Task: estimate the r2SCAN+rVV10 result for CdGaCl5 (C2/c, no. 15).
Answer: electric field gradient V_zz at Cd -10.9 ×10²¹ V/m², asymmetry parameter of the electric field gradient at Cd 0.49, electric field gradient V_zz at Ga 1.43 ×10²¹ V/m², asymmetry parameter of the electric field gradient at Ga 0.79, Ga NQCC (absolute value) 5.93 MHz and maximum gallium nuclear quadrupole resonance (NQR) frequency 3.26 MHz

Q: What does r2SCAN+rVV10 give for Na3La2CeTe6 (C2/m)?
A: The electric field gradient V_zz at La is 1.51 ×10²¹ V/m², the asymmetry parameter of the electric field gradient at La is 0.03, the La NQCC (absolute value) is 7.52 MHz and the maximum lanthanum nuclear quadrupole resonance (NQR) frequency is 1.61 MHz.

Task: estimate the r2SCAN+U result for RbMn(SO4)2 (C2/m).
Answer: electric field gradient V_zz at Rb -2.85 ×10²¹ V/m², asymmetry parameter of the electric field gradient at Rb 0.16, Rb NQCC (absolute value) 9.21 MHz, maximum rubidium nuclear quadrupole resonance (NQR) frequency 4.62 MHz, electric field gradient V_zz at Mn -5.62 ×10²¹ V/m² and asymmetry parameter of the electric field gradient at Mn 0.17

Q: What does r2SCAN meta-GGA give for CuH (P63mc)?
A: The electric field gradient V_zz at Cu is 0.48 ×10²¹ V/m², the asymmetry parameter of the electric field gradient at Cu is 0.00, the Cu NQCC (absolute value) is 2.55 MHz, the maximum copper nuclear quadrupole resonance (NQR) frequency is 1.28 MHz, the electric field gradient V_zz at H is -0.041 ×10²¹ V/m² and the asymmetry parameter of the electric field gradient at H is 0.00.

Task: estimate the r2SCAN+U+rVV10 result for Cs2CrCl4F2 (C2/m, no. 12).
Answer: electric field gradient V_zz at F 8.60 ×10²¹ V/m² and asymmetry parameter of the electric field gradient at F 0.76

Q: What does r2SCAN meta-GGA give for La8CuAl2 (C2/m, no. 12)?
A: The electric field gradient V_zz at Cu is 1.57 ×10²¹ V/m², the asymmetry parameter of the electric field gradient at Cu is 0.76, the Cu NQCC (absolute value) is 8.33 MHz, the maximum copper nuclear quadrupole resonance (NQR) frequency is 4.55 MHz, the electric field gradient V_zz at Al is -1.20 ×10²¹ V/m² and the asymmetry parameter of the electric field gradient at Al is 0.61.

Q: What does r2SCAN meta-GGA give for AgCoS2 (R3m, no. 160)?
A: The electric field gradient V_zz at Ag is -11.6 ×10²¹ V/m², the asymmetry parameter of the electric field gradient at Ag is 0.00, the electric field gradient V_zz at Co is 2.82 ×10²¹ V/m², the asymmetry parameter of the electric field gradient at Co is 0.00, the Co NQCC (absolute value) is 28.6 MHz and the maximum cobalt nuclear quadrupole resonance (NQR) frequency is 6.13 MHz.

Task: estimate the r2SCAN meta-GGA result for Y2CoSn6 (Cmmm, no. 65).
Answer: electric field gradient V_zz at Y -0.98 ×10²¹ V/m², asymmetry parameter of the electric field gradient at Y 0.45, electric field gradient V_zz at Co -1.08 ×10²¹ V/m², asymmetry parameter of the electric field gradient at Co 0.36, Co NQCC (absolute value) 11.0 MHz and maximum cobalt nuclear quadrupole resonance (NQR) frequency 2.33 MHz